DFT results

1. Ag1 Al1 Sc1 [Amm2]: HSE06 cell volume V (Z = 2) 114.0 Å³
2. Au1 Co1 O2 [R3̄m]: PBEsol cell volume V (hexagonal axes) 129.3 Å³, number of formula units Z 3, volume per atom 10.78 Å³
3. body-centered cubic rubidium: rev-vdW-DF2 volume of the conventional unit cell 170.6 Å³, number of atoms in the cell 2
4. Bi5 O15 V3 [P1]: r2SCAN+U volume of the unit cell 321.5 Å³, number of atoms in the cell 23
5. Ag2 Al1 In1 O4 [P3̄1m]: MACE-MPA-0 (machine-learned potential) volume of the unit cell 318.2 Å³, number of formula units Z 3
6. TaNbO4F2 [Imm2]: HSE06 cell volume 241.5 Å³, number of atoms in the cell 16
7. chalcopyrite magnesium germanium arsenide: LDA cell volume V (16 atoms) 383.6 Å³
8. Ba2 O6 Sn1 Ti1 [Fm3̄m]: HSE06 unit cell volume (40 atoms) 530.8 Å³, volume per atom 13.27 Å³
9. Cs1 F5 Ni1 Pd1 [Imma]: PBE+U unit-cell volume 539.8 Å³, number of formula units Z 4
10. Be2 S1 Se1 [I4̄2d]: r2SCAN+rVV10 unit cell volume 250.2 Å³, number of formula units Z 4
11. Ir1 Ni1 O3 [P1̄]: r2SCAN+U unit-cell volume 104.1 Å³, number of formula units Z 2
12. In2 S2 Se1 [I4₁md]: r2SCAN volume of the unit cell (20 atoms) 625.1 Å³, volume per atom 31.25 Å³